Calculated properties

1. protactinium cobalt boride (PaCo12B6) in R-3m, no. 166: r²SCAN net moment 0.5 μB/atom
2. NaAsSe2 in R-3m, no. 166: LDA (remark: doubtful) hole mass (harmonic mean over directions) 0.620 m_e
3. C18H32O22Y2 in P-1, no. 2: r2SCAN+rVV10 shifted to the HSE06 gap onset of direct absorption at 1 per μm 3.40 eV, calculated onset above band gap 0.01 eV, onset of direct absorption at 10 per μm 3.68 eV, direct absorption at 589 nm 0.00 per μm, efficiency of an ideal solar cell 0.5 μm thick by direct absorption 1.5 %
4. AlB2-type yttrium diboride in P6/mmm, no. 191, at 300 K: r²SCAN (remark: metallic, and in good metals electrons carry most of the heat; the lattice part leaves out scattering by electrons, so may be too high) electronic thermal conductivity by Wiedemann Franz at 300 K 50 W/(m K), lattice thermal conductivity (a) 40 W/(m K), lattice thermal conductivity (b) 40 W/(m K), lattice thermal conductivity (c) 66 W/(m K)